Calculated properties

Calculations on Ru-1212 (RuCu2GdSr2O8) (space group No. 127) with r2SCAN+U yield a formation energy relative to the convex hull of 15 meV per atom, a total DOS at the Fermi energy of 0.06 per eV per atom, a bare linear specific-heat coefficient γb of 1.8 mJ/(mol K²) and a mass per unit volume of 6.71 g cm⁻³.
With r²SCAN, we obtain for Nb4C2BiS (space group P-6m2) a formation energy relative to the convex hull of 79 meV per atom, an energy of cohesion of 6.40 eV per atom, a total DOS at the Fermi energy of 0.51 per eV per atom, a bare linear specific-heat coefficient γb of 9.68 mJ/(mol K²), a mass per unit volume of 8.65 g cm⁻³ and a heat of formation with spin-orbit effects included of -0.615 eV per atom.
With r²SCAN, we obtain for RhRe4Ti5 (space group No. 123) a formation energy relative to the convex hull of 28 meV per atom, an energy of cohesion of 6.46 eV per atom, a total DOS at the Fermi energy of 0.54 per eV per atom, a bare linear specific-heat coefficient γb of 12.7 mJ/(mol K²), a mass per unit volume of 12.1 g cm⁻³ and a heat of formation with spin-orbit effects included of -0.544 eV per atom.
Calculations on Ir4RhSc5 (space group No. 123) with r²SCAN yield a formation energy relative to the convex hull of 5 meV per atom, an energy of cohesion of 6.52 eV per atom, a total DOS at the Fermi energy of 0.21 per eV per atom, a bare linear specific-heat coefficient γb of 4.9 mJ/(mol K²), a mass per unit volume of 11 g cm⁻³ and a heat of formation with spin-orbit effects included of -1.096 eV per atom.
Calculations on PbCdLi2 (space group No. 216) with r²SCAN yield a formation energy relative to the convex hull of 11 meV per atom, an energy of cohesion of 2.06 eV per atom, a total DOS at the Fermi energy of 0.11 per eV per atom, a bare linear specific-heat coefficient γb of 1.00 mJ/(mol K²), a mass per unit volume of 6.69 g cm⁻³ and a heat of formation with spin-orbit effects included of -0.307 eV per atom.
With r²SCAN, we obtain for WPt6Cu (space group P4/mmm) a formation energy relative to the convex hull of 29 meV per atom, an energy of cohesion of 5.99 eV per atom, a total DOS at the Fermi energy of 0.58 per eV per atom, a bare linear specific-heat coefficient γb of 10.96 mJ/(mol K²), a mass per unit volume of 19.83 g cm⁻³ and a heat of formation with spin-orbit effects included of -0.225 eV per atom.
With r2SCAN+rVV10, we obtain for Ti3MnS8 (space group No. 166) a formation energy relative to the convex hull of 29 meV per atom, an energy of cohesion of 4.88 eV per atom, a total DOS at the Fermi energy of 0.02 per eV per atom, a bare linear specific-heat coefficient γb of 0.6 mJ/(mol K²) and a mass per unit volume of 3.22 g cm⁻³.
Calculations on TiRhCsS3 (space group No. 11) with r²SCAN yield a formation energy relative to the convex hull of 83 meV per atom, an energy of cohesion of 4.52 eV per atom, a total DOS at the Fermi energy of 0.35 per eV per atom, a bare linear specific-heat coefficient γb of 4.98 mJ/(mol K²) and a mass per unit volume of 4.49 g cm⁻³.
With r²SCAN, we obtain for Ni4GeSi3 (space group P21/m) a formation energy relative to the convex hull of 23 meV per atom, an energy of cohesion of 4.97 eV per atom, a total DOS at the Fermi energy of 0.26 per eV per atom, a bare linear specific-heat coefficient γb of 4.96 mJ/(mol K²) and a mass per unit volume of 6.64 g cm⁻³.
With r2SCAN+rVV10, we obtain for Bi4Pt4Ba3 (space group No. 2) a formation energy relative to the convex hull of 31 meV per atom, an energy of cohesion of 4.52 eV per atom, a total DOS at the Fermi energy of 0.51 per eV per atom, a bare linear specific-heat coefficient γb of 13.3 mJ/(mol K²), a mass per unit volume of 10.61 g cm⁻³ and a heat of formation with spin-orbit effects included of -0.691 eV per atom.
Calculations on Zn9Ag2Sr3 (space group No. 71) with r²SCAN yield a formation energy relative to the convex hull of 49 meV per atom, an energy of cohesion of 1.96 eV per atom, a total DOS at the Fermi energy of 0.38 per eV per atom, a bare linear specific-heat coefficient γb of 12.5 mJ/(mol K²) and a mass per unit volume of 6.27 g cm⁻³.
With r²SCAN, we obtain for Al3AuRh2 (space group No. 123) a formation energy relative to the convex hull of 55 meV per atom, an energy of cohesion of 5.04 eV per atom, a total DOS at the Fermi energy of 0.26 per eV per atom, a bare linear specific-heat coefficient γb of 3.72 mJ/(mol K²), a mass per unit volume of 9.46 g cm⁻³ and a heat of formation with spin-orbit effects included of -0.863 eV per atom.
Calculations on Sn4PtRhCa2 (space group No. 38) with r²SCAN yield a formation energy relative to the convex hull of 0.0 meV per atom, an energy of cohesion of 4.28 eV per atom, a total DOS at the Fermi energy of 0.36 per eV per atom, a bare linear specific-heat coefficient γb of 6.80 mJ/(mol K²), a mass per unit volume of 7.83 g cm⁻³ and a heat of formation with spin-orbit effects included of -0.728 eV per atom.
With r²SCAN, we obtain for OsGdB4 (space group No. 55) a formation energy relative to the convex hull of 0.0 meV per atom, an energy of cohesion of 6.75 eV per atom, a total DOS at the Fermi energy of 0.14 per eV per atom, a bare linear specific-heat coefficient γb of 1.92 mJ/(mol K²), a mass per unit volume of 10.45 g cm⁻³ and a heat of formation with spin-orbit effects included of -0.593 eV per atom.
With r²SCAN, we obtain for CaGdO2 (space group R-3m) a formation energy relative to the convex hull of 111 meV per atom, an energy of cohesion of 6.00 eV per atom, a total DOS at the Fermi energy of 0.26 per eV per atom, a bare linear specific-heat coefficient γb of 2.48 mJ/(mol K²) and a mass per unit volume of 6.75 g cm⁻³.
With r2SCAN+rVV10, we obtain for PuHgInSb (space group Pmmm) a formation energy relative to the convex hull of 0.0 meV per atom, an energy of cohesion of 2.99 eV per atom, a total DOS at the Fermi energy of 0.68 per eV per atom, a bare linear specific-heat coefficient γb of 6.36 mJ/(mol K²), a mass per unit volume of 11.39 g cm⁻³ and a heat of formation with spin-orbit effects included of -0.505 eV per atom.